Task: estimate the HSE12s result for Zr2CuZn in P4/mmm, No. 123.
Answer: computed Eg 0.00 eV

Q: What does DFT-r2SCAN give for Ba2AuSi in Cmcm, No. 63?
A: The density of states at the Fermi energy including spin-orbit interaction is 0.60 per eV per atom.

Q: What does DFT-r2SCAN give for CeOs2Si2 in I4/mmm?
A: The worst-axis ρ0λ is 19.0 ×10⁻¹⁶ Ω m² and the transport spin polarisation is -51 %.

Task: estimate the DFT-r2SCAN result for rosiaite (PbSb2O6) ((0001) biaxial strain, ε = -1.5%).
Answer: me* 0.40 mₑ

Task: estimate the DFT-PBEsol result for K3NaZn2Se4 in Cm, No. 8.
Answer: reciprocal of the direction-averaged inverse hole effective mass 0.824 mₑ, isotropic shear modulus μ (Hill approximation) 9.24 GPa, E_Hill 24.65 GPa, Poisson's ratio (Voigt–Reuss–Hill average) 0.333 and aggregate compressional wave velocity VP 3.228 km/s

Q: What does r²SCAN+rVV10 give for Rb2SnTe5 in I4/mcm, No. 140?
A: The magnetization M is 0.00 μB/atom.

Q: What does DFT-r2SCAN give for LaNiCuGe2 in P4/nmm, No. 129?
A: The occupation n_3d per Cu atom is 9.7, the mean energy of the filled copper 3d states measured from the Fermi level is -3.18 eV, the occupation n_4s per Ge atom is 1.4, the mean energy of the filled germanium 4s states measured from the Fermi level is -8.75 eV, the occupation n_4p per Ge atom is 3.1 and the mean energy of the filled germanium 4p states measured from the Fermi level is -3.04 eV.

Task: estimate the HSE06 + spin-orbit coupling result for holes in NaLiSe in Pnma, No. 62.
Answer: 600 K Seebeck coefficient when doped to 1e+18 carriers per cubic centimeter 658 μV/K, 600 K Seebeck coefficient when doped to 1e+19 carriers per cubic centimeter 460 μV/K, 600 K Seebeck coefficient when doped to 1e+20 carriers per cubic centimeter 270 μV/K and 600 K Seebeck coefficient when doped to 1e+21 carriers per cubic centimeter 110 μV/K

Q: What does r²SCAN+rVV10 give for a (001)-oriented surface of FeSb2Se4 in C2/m, No. 12 (Se-terminated, with Sb beneath, from the bulk band edges)?
A: The E_vac − E_CBM is 3.89 eV.

Task: estimate the DFT-r2SCAN result for ScMgPdZn in F-43m, No. 216.
Answer: CIE L* 73, CIE a* 7, CIELAB b* (+ yellow, − blue) 9 and C* 12

Q: What does r²SCAN+rVV10 shifted to the HSE06 gap give for C6H18I4N2Pb in P2_1/c, No. 14?
A: The refractive index n at 589 nm for polarisation normal to (100) is 2.06, the nb(589 nm) is 2.13 and the refractive index for 589 nm light polarised parallel to the c-axis is 2.15.

Task: estimate the r²SCAN with HSE06 band edges result for K_Ba in Ba3Nb2O2(PO4)4 in P-1, No. 2 (on the 2i (0.51, 0.77, 0.41) site) (remark: further charges may be stable).
Answer: N_unpaired (q = 0) 1 and N_unpaired (q = -1) 0.00

Q: What does DFT-r2SCAN give for Cu10Al3 in P6_3/m, No. 176?
A: The energy width ΔE of the hyperbolic window is 0.00 eV and the mean ε2 over 800–2500 nm (interband only, no Drude term) is 28.

Q: What does r²SCAN with HSE06 band edges give for V_O in triclinic CaGe2O5 (Wyckoff position 2i (0.07, 0.93, 0.25), at the chemical potential limit that most favours the defect) (remark: further charges may be stable)?
A: The formation energy (charge +2, Fermi level at VBM) is -3.97 eV, the formation energy (charge +1, Fermi level at VBM) is -1.00 eV, the formation energy (charge 0, Fermi level at VBM) is 1.80 eV, the formation energy (charge -1, Fermi level at VBM) is 5.98 eV and the formation energy (charge -2, Fermi level at VBM) is 10.22 eV.

Q: What does DFT-r2SCAN give for BiNiIO6 in P-31c, No. 163?
A: The formation energy per atom is -0.85 eV/atom.

Q: What does DFT-r2SCAN give for ordered Mg0.25Cd0.75O in P-43m, No. 215 (300 K)?
A: The phonon thermal conductivity (κph) is 10 W/m-K, the lattice thermal conductivity κ_pure of isotopically pure material is 11 W/m-K, the κ_lat (grain size 100 nm) is 6.3 W/m-K, the thermal diffusivity due to phonons is 4.6 mm²/s, the ρc_v is 2.26 MJ/(m³ K) and the heat-capacity-weighted anharmonic phonon linewidth as a percentage of frequency is 1.2.

Task: estimate the r²SCAN+rVV10 with HSE06 band edges result for Li_i in LiNbCl6 in R-3, No. 148 (remark: further charges may be stable; The perfect crystal gains by a distortion that a defect or a carrier set off in another calculation, so it is probably unstable at 0 K, and these numbers are for the undistorted form).
Answer: N_unpaired (q = +1) 0.00 and N_unpaired (q = 0) 1

Q: What does DFT-r2SCAN give for VPd2Pt5 in Pbam, No. 55?
A: The formation energy per atom is -0.28 eV/atom.

Task: estimate the optB88-vdW result for the (110) surface of Ti2MoSb in P4/mmm (9.6 Å film) (remark: doubtful: it includes the strain energy of another functional's geometry).
Answer: specific surface energy 1.22 J m⁻²

Task: estimate the DFT-r2SCAN result for CuGeSbTe in R3m, No. 160 (using the CuGeAsTe cell parameters).
Answer: mean nearest-neighbour distance 2.474 Å and Sb-site bond length averaged over the 4 nearest neighbours 2.584 Å

Q: What does r²SCAN+rVV10 give for BaRhGa in P4/nmm, No. 129?
A: The elastic tensor component C11 is 98.6 GPa, the elastic tensor component C12 is 39.5 GPa, the elastic tensor component C13 is 15.4 GPa, the elastic tensor component C33 is 23.3 GPa, the elastic tensor component C44 is 10.6 GPa and the elastic tensor component C66 is 41.9 GPa.

Q: What does optB88-vdW give for a (110)-oriented surface of Ti5Ru4Rh in P4/mmm, No. 123 (t_film = 8.6 Å) (remark: doubtful: it includes the strain energy of another functional's geometry)?
A: The specific surface energy is 2.51 J m⁻².

Q: What does DFT-r2SCAN give for LaRh6Si4 in P-6m2, No. 187?
A: The electron–phonon coupling constant λ is 0.22, the partial λ of the lowest three phonon branches relative to λ_tot is 14 %, the Tc is 0.00 K, the superconducting Tc from anisotropic theory is 0.00 K, the γ (with electron-phonon mass enhancement) is 9.8 mJ/(K² mol of formula units) and the DOS at EF summed over both spin channels is 0.31 per eV per atom.

Q: What does SCAN give for MAX-phase Ti2GeC?
A: The shear modulus (isotropic average) is 117 GPa, the polycrystalline Young's modulus E is 286 GPa, the isotropic Poisson ratio ν is 0.220, the elastic stiffness constant C11 is 313 GPa, the elastic stiffness constant C12 is 84.5 GPa and the elastic stiffness constant C13 is 106 GPa.